formula; space group; theory; wavelength (dip in reflectance) [nm]; reflectance (dip in reflectance) [%]
TiCu3Te3Se; R3m, no. 160; r2SCAN+rVV10; 420; 30
IrGe2; Cmce, no. 64; DFT-r2SCAN; 440; 41
Sn2Al3PdY3; P-62m, no. 189; DFT-r2SCAN; 570; 48
AlRuMg2; P4mm, no. 99; DFT-r2SCAN; 410; 44
CaIr2Al2; P4/mbm; DFT-r2SCAN; 400; 44
AlCo6Ge; P4/mmm, no. 123; DFT-r2SCAN; 550; 50
Sc2Pt4GaSi3; P-4m2; DFT-r2SCAN; 510; 42
Zn5Ag4Nb; P4/mmm, no. 123; DFT-r2SCAN; 610; 59